compound, space group, theory, result
NaNCO, Cmcm, GGA-PBEsol, volume of the unit cell 230.4 Å³; number of formula units Z 4
L21 Cu2TiIn, -, r²SCAN, cell volume 238.1 Å³; number of formula units Z 4; volume per atom 14.88 Å³